{"compound": "SrCa₇Mn₆Ti₂O₂₀", "space_group": "P1", "method": "r²SCAN+U", "energy above the convex hull [meV per atom]": 99, "total DOS at the Fermi energy [per eV per atom]": 0.04, "γ_bare [mJ/(mol K²)]": 3.6, "density [g/cc]": 3.96}
{"compound": "Ba₃Zn₄Ge₂", "space_group": "C2/m", "method": "r²SCAN", "energy above the convex hull [meV per atom]": 42, "atomization energy per atom [eV/atom]": 2.64, "total DOS at the Fermi energy [per eV per atom]": 0.44, "γ_bare [mJ/(mol K²)]": 9.36, "density [g/cc]": 5.41}